Calculated properties

When spinel MnFe2O4 (Fd-3m) is calculated with r²SCAN+rVV10, the D$_{calc}$ is 5.11 g/cc, the energy relative to competing phases is 4 meV/atom, the cohesive energy is 5.36 eV atom⁻¹ and the N(E$_{F}$) is 0.04 per eV per atom. Experiment gives it a density of 5 g/cm³ (spinel, X-ray density).

When NiAs-type titanium monotelluride (#194) is calculated with r²SCAN+rVV10, the D$_{calc}$ is 6.92 g/cc, the energy relative to competing phases is 113 meV/atom, the cohesive energy is 4.42 eV atom⁻¹ and the N(E$_{F}$) is 0.74 per eV per atom.

When ScMo$_{2}$B$_{4}$ (#71) is calculated with r²SCAN, the D$_{calc}$ is 6.65 g/cc, the cohesive energy is 6.43 eV atom⁻¹ and the N(E$_{F}$) is 0.21 per eV per atom.

When CrRe2O6 (P42/mnm) is calculated with r²SCAN, the D$_{calc}$ is 9.22 g/cc, the energy relative to competing phases is 40 meV/atom, the cohesive energy is 5.81 eV atom⁻¹ and the N(E$_{F}$) is 0.15 per eV per atom.

We ran r²SCAN on AcTh$_{2}$Pt$_{3}$Sn$_{3}$ (#193) and found that its D$_{calc}$ is 11.88 g/cc, its energy relative to competing phases is 151 meV/atom, its cohesive energy is 5.69 eV atom⁻¹ and its N(E$_{F}$) is 0.79 per eV per atom.

When Gd$_{2}$Ir$_{11}$B$_{7}$ (#6) is calculated with r²SCAN, the D$_{calc}$ is 16.30 g/cc, the cohesive energy is 6.97 eV atom⁻¹ and the N(E$_{F}$) is 0.28 per eV per atom.

We ran PBEsol on hcp Zn (P63/mmc) and found that its D$_{calc}$ is 7.665 g/cc, its unit cell dimension a is 2.621 Å and its c-axis lattice parameter is 4.763 Å. When Zn (P63/mmc) is measured, the density is 7.1 g/cm³ (hexagonal) and a = 2.65, c = 4.93 Å (hcp).

When Rh3InPb2 (P-6m2) is calculated with r²SCAN+rVV10, the D$_{calc}$ is 11.48 g/cc, the cohesive energy is 4.62 eV atom⁻¹ and the N(E$_{F}$) is 0.479 per eV per atom.

When K$_{2}$Fe$_{3}$Se$_{4}$ (#72) is calculated with r²SCAN, the D$_{calc}$ is 4.30 g/cc, the energy relative to competing phases is 0 meV/atom and the cohesive energy is 3.69 eV atom⁻¹.

When Sr$_{3}$As$_{11}$P$_{3}$ (#4) is calculated with r²SCAN+rVV10, the D$_{calc}$ is 4.55 g/cc, the energy relative to competing phases is 39 meV/atom and the cohesive energy is 3.45 eV atom⁻¹.

When NaTi$_{2}$O$_{4}$ (#1) is calculated with r²SCAN+U, the D$_{calc}$ is 3.45 g/cc and the energy relative to competing phases is 47 meV/atom.

When Li2IrTlH6 (R3m) is calculated with r²SCAN, the D$_{calc}$ is 6.55 g/cc, the energy relative to competing phases is 61 meV/atom and the cohesive energy is 2.94 eV atom⁻¹.

We ran r²SCAN+rVV10 on La$_{3}$YSnSe$_{3}$ (#221) and found that its D$_{calc}$ is 6.15 g/cc, its energy relative to competing phases is 94 meV/atom, its cohesive energy is 5.41 eV atom⁻¹ and its N(E$_{F}$) is 0.49 per eV per atom.

When Pa$_{2}$NiIn$_{4}$Bi$_{2}$ (#139) is calculated with r²SCAN, the D$_{calc}$ is 10.18 g/cc, the cohesive energy is 3.74 eV atom⁻¹ and the N(E$_{F}$) is 0.72 per eV per atom.

When LiGdIn (#194) is calculated with r²SCAN, the D$_{calc}$ is 6.34 g/cc, the energy relative to competing phases is 36 meV/atom, the cohesive energy is 3.07 eV atom⁻¹ and the N(E$_{F}$) is 0.49 per eV per atom.

We ran r²SCAN+U+rVV10 on ZnMn$_{3}$F$_{8}$ (#21) and found that its D$_{calc}$ is 3.75 g/cc and its energy relative to competing phases is 56 meV/atom.

We ran PBE on Co$_{2}$FeInSe$_{4}$ (#24) and found that its D$_{calc}$ is 5.55 g/cc, its energy relative to competing phases is 194 meV/atom, its cohesive energy is 3.62 eV atom⁻¹ and its N(E$_{F}$) is 0.77 per eV per atom.

We ran r²SCAN on strontium oxide (SrO) (#194) and found that its D$_{calc}$ is 5.04 g/cc, its energy relative to competing phases is 48 meV/atom and its cohesive energy is 5.25 eV atom⁻¹. Measurements on SrO (rock salt, Fm-3m) find a cohesive energy of 239.8 kcal/mol, or 5.199 eV per atom. Measurements on SrO (rock-salt, Fm-3m) find a density of 5.1 g/cm³.

When PbHgIn$_{2}$Se$_{4}$ (#23) is calculated with HSEsol, the D$_{calc}$ is 7.84 g/cc and the energy relative to competing phases is 145 meV/atom.

When WPt (#51) is calculated with r²SCAN, the D$_{calc}$ is 20.63 g/cc, the energy relative to competing phases is 18 meV/atom, the cohesive energy is 7.07 eV atom⁻¹ and the N(E$_{F}$) is 0.60 per eV per atom.

We ran r²SCAN on Na$_{2}$HgO$_{2}$ (#139) and found that its D$_{calc}$ is 6.06 g/cc, its energy relative to competing phases is -143 meV/atom and its cohesive energy is 2.87 eV atom⁻¹.

We ran r²SCAN on GeN2H2 (I-42d) and found that its D$_{calc}$ is 3.22 g/cc, its energy relative to competing phases is 10 meV/atom and its cohesive energy is 3.87 eV atom⁻¹.

When K$_{3}$GaF$_{4}$ (#160) is calculated with r²SCAN+rVV10, the D$_{calc}$ is 2.97 g/cc and the cohesive energy is 3.84 eV atom⁻¹.

We ran r²SCAN on LuIr4B4 (P42/n) and found that its D$_{calc}$ is 14.46 g/cc, its cohesive energy is 6.98 eV atom⁻¹ and its N(E$_{F}$) is 0.23 per eV per atom.

We ran r²SCAN on double perovskite La$_{2}$CuRhO$_{6}$ and found that its D$_{calc}$ is 7.34 g/cc, its energy relative to competing phases is 0 meV/atom, its cohesive energy is 5.75 eV atom⁻¹ and its N(E$_{F}$) is 0.03 per eV per atom.

We ran r²SCAN+U on CdCrF$_{4}$ (#140) and found that its D$_{calc}$ is 5.24 g/cc and its energy relative to competing phases is 43 meV/atom.

We ran r²SCAN+U on P2-NaCoO2 (P63/mmc) and found that its D$_{calc}$ is 5.06 g/cc and its energy relative to competing phases is 13 meV/atom.

When Fe$_{3}$NiBeSi$_{3}$ (#146) is calculated with r²SCAN, the D$_{calc}$ is 6.22 g/cc, the energy relative to competing phases is 32 meV/atom, the cohesive energy is 4.85 eV atom⁻¹ and the N(E$_{F}$) is 0.34 per eV per atom.

When Al$_{4}$SbAs$_{3}$ (#215) is calculated with PBEsol, the D$_{calc}$ is 3.860 g/cc, the average distance from each atom to its closest neighbor is 2.499 Å, the unit cell dimension a is 5.804 Å, the mean bond length at the As site for 4-fold coordination is 2.484 Å and the mean bond length at the Sb site for 4-fold coordination is 2.606 Å.

When LiLa2FeO6 (R-3) is calculated with r²SCAN+U, the D$_{calc}$ is 6.43 g/cc and the energy relative to competing phases is -28 meV/atom.

We ran r²SCAN on SrCaMnSb$_{2}$ (#33) and found that its D$_{calc}$ is 4.63 g/cc and its cohesive energy is 3.41 eV atom⁻¹.

When Li$_{3}$Be$_{2}$In$_{2}$F$_{13}$ (#149) is calculated with r²SCAN, the D$_{calc}$ is 3.26 g/cc and the cohesive energy is 4.50 eV atom⁻¹.